Computed values

compound & symmetry & method & remark & result \\
\hline
AlTi2N3 & P-3m1 & r²SCAN & - & unit cell volume 120.0 Å³; number of atoms in the cell 12; volume per atom 10.00 Å³ \\
CePtZn intermetallic & Pnma & r²SCAN & - & unit cell volume (12 atoms) 247.1 Å³ \\
SrGa$_5$ intermetallic & P6/mmm & r²SCAN & - & unit cell volume (6 atoms) 125.3 Å³ \\
BaLiB$_9$O$_{15}$ & R-3c & B3LYP & - & unit cell volume (hexagonal axes, 156 atoms) 1844 Å³ \\
CaC2-type potassium superoxide & - & GGA-PBE & - & unit cell volume 106.4 Å³; number of atoms in the cell 6 \\
CaInVF$_6$ (calcium indium vanadium fluoride) & P312 & r²SCAN+rVV10 & - & unit cell volume 154.9 Å³; number of atoms in the cell 9 \\
WPt$_3$ intermetallic & Pm-3m & AM05 & - & unit cell volume (Z = 1) 59.93 Å³ \\
CdSb$_2$ (cadmium antimonide) & I4$_1$/amd & r²SCAN+rVV10 & - & unit cell volume (Z = 4) 415.1 Å³ \\
Ta2P3 & P-6m2 & PET-MAD-S 1.6 (machine-learned potential) & - & unit cell volume (5 atoms) 83.97 Å³ \\
CdZnSSe & Pmc21 & Stillinger-Weber (force field) & - & unit cell volume 189.7 Å³; number of formula units Z 2 \\
Bi$_2$TaNbO$_8$ (bismuth tantalum niobium oxide) & P2 & MACE-MPA-0 (machine-learned potential) & - & unit cell volume 166.9 Å³; number of formula units Z 1 \\
titanium ditelluride & Pbcn & HSE12+SOC & - & unit cell volume 324.7 Å³; number of formula units Z 4 \\
Mg$_2$Ni$_3$O$_8$ (magnesium nickel oxide) & P2/m & r²SCAN+U & - & unit cell volume (13 atoms) 133.2 Å³ \\
Hf2Pt3Al & R-3m & HSE & - & unit cell volume (hexagonal axes, Z = 3) 302.2 Å³; volume per atom 16.79 Å³ \\
ZrPt2In & P4/mmm & GGA-PBEsol & - & unit cell volume (Z = 1) 71.44 Å³; volume per atom 17.86 Å³ \\
aluminum nitride & Pbca & r²SCAN & - & unit cell volume 173.3 Å³; number of atoms in the cell 16 \\
Pt$_4$Mn$_3$Al intermetallic & Im-3m & MACE-MPA-0 (machine-learned potential) & not the ground state & unit cell volume 238.9 Å³; number of formula units Z 2 \\
CdHgSe2 & P3m1 & SevenNet-l3i5 (machine-learned potential) & - & unit cell volume 243.6 Å³; number of atoms in the cell 8; volume per atom 30.45 Å³ \\
GaSrGeH & P3m1 & r²SCAN & - & unit cell volume (4 atoms) 76.86 Å³ \\
Zr3TlN & Cmcm & r²SCAN & - & unit cell volume (20 atoms) 373.6 Å³ \\
hafnium silicon selenide & P4/nmm & r²SCAN+rVV10 & - & unit cell volume 107.9 Å³; number of formula units Z 2 \\
SrZrNi4Si4 & P4mm & GGA-PBE & - & unit cell volume 151.7 Å³; number of atoms in the cell 10 \\
Ga2AlSb3 & P3m1 & GGA-PBEsol & - & unit cell volume 172.9 Å³; number of atoms in the cell 6 \\
Ba$_2$CoZnSe$_6$ (barium cobalt zinc selenide) & Fm-3m & MACE-MPA-0 (machine-learned potential) & - & unit cell volume 999.6 Å³; number of formula units Z 4; volume per atom 24.99 Å³ \\
monoclinic arsenic telluride & - & rev-vdW-DF2 & - & unit cell volume 575.0 Å³; number of formula units Z 4 \\
ordered Sn$_{0.0625}$Ge$_{0.3125}$Si$_{0.625}$ & P1 & GGA-PBEsol & - & unit cell volume 347.2 Å³; number of atoms in the cell 16 \\
Sr$_6$Au$_2$Pb intermetallic & Immm & r²SCAN & - & unit cell volume (Z = 4) 1333 Å³ \\
Cu$_2$Si$_2$O$_5$ & C2 & r²SCAN & - & unit cell volume (18 atoms) 286.7 Å³ \\
CoNiAl2 & I4/mmm & PET-OMat-S (machine-learned potential) & - & unit cell volume 189.7 Å³; number of atoms in the cell 16 \\
C$_2$H$_8$N$_4$O$_4$S$_2$ & P-1 & r²SCAN+rVV10 & - & unit cell volume (40 atoms) 378.0 Å³ \\
Cs2MgS2 & Ibam & HSE & - & unit cell volume (20 atoms) 677.4 Å³; volume per atom 33.87 Å³ \\
hcp La & P63/mmc & GGA-PBEsol & - & unit cell volume (2 atoms) 69.51 Å³ \\